Simulation summary

| formula | symmetry | functional | remark | result |
|---|---|---|---|---|
| Ru5Mo3 | P4/mmm | SevenNet-l3i5 (machine-learned potential) | doubtful: the cell is unstable against strain in DFT | modulus of rigidity (Hill average) 75.45 GPa; VRH-averaged elastic modulus E 208.0 GPa; single-crystal elastic constant C11 322.9 GPa; single-crystal elastic constant C12 272.7 GPa; single-crystal elastic constant C13 256.9 GPa; single-crystal elastic constant C33 351.5 GPa |
| TiTaWAg | P4mm | MACE-MPA-0 (machine-learned potential) | - | modulus of rigidity (Hill average) 61.93 GPa; VRH-averaged elastic modulus E 163.2 GPa; single-crystal elastic constant C11 266.5 GPa; single-crystal elastic constant C12 131.8 GPa; single-crystal elastic constant C13 121.8 GPa; single-crystal elastic constant C33 146.0 GPa |
| Hf3NbCN2 | I4mm | MACE-MPA-0 (machine-learned potential) | - | modulus of rigidity (Hill average) 127.6 GPa; VRH-averaged elastic modulus E 324.5 GPa; single-crystal elastic constant C11 444.2 GPa; single-crystal elastic constant C12 149.8 GPa; single-crystal elastic constant C13 139.8 GPa; single-crystal elastic constant C33 387.1 GPa |
| AlFeO3 | R-3c | rigid-ion Morse (force field) | - | modulus of rigidity (Hill average) 100.9 GPa; VRH-averaged elastic modulus E 259.9 GPa; single-crystal elastic constant C11 402.9 GPa; single-crystal elastic constant C12 205.3 GPa; single-crystal elastic constant C13 103.1 GPa; single-crystal elastic constant C33 276.5 GPa |
| LuMo5 | P4/mmm | PET-OMat-S (machine-learned potential) | - | modulus of rigidity (Hill average) 73.15 GPa; VRH-averaged elastic modulus E 192.5 GPa; single-crystal elastic constant C11 308.8 GPa; single-crystal elastic constant C12 124.1 GPa; single-crystal elastic constant C13 108.5 GPa; single-crystal elastic constant C33 272.3 GPa |
| MgIrCuGa | F-43m | MACE-MPA-0 (machine-learned potential) | - | modulus of rigidity (Hill average) 27.43 GPa; VRH-averaged elastic modulus E 76.85 GPa; single-crystal elastic constant C11 136.9 GPa; single-crystal elastic constant C12 125.5 GPa; single-crystal elastic constant C44 66.66 GPa; Hill-averaged Poisson ratio 0.401 |
| Cu2InScO4 | C2/m | DFT-PBEsol | - | modulus of rigidity (Hill average) 38.76 GPa; VRH-averaged elastic modulus E 106.4 GPa; Hill-averaged Poisson ratio 0.373; longitudinal wave speed cL in a polycrystal 5.880 km/s; transverse elastic wave velocity in the polycrystal 2.650 km/s |
| K3RbMg4Bi4 | I4mm | DFT-PBEsol | - | modulus of rigidity (Hill average) 13.00 GPa; VRH-averaged elastic modulus E 32.31 GPa; maximum zone-centre phonon frequency ω_max of the modelled cell 247.2 cm^-1; alloy formation enthalpy from the P4/nmm parent compounds RbMgBi and KMgBi 1.371 meV/atom; Hill-averaged Poisson ratio 0.242; longitudinal wave speed cL in a polycrystal 2.858 km/s |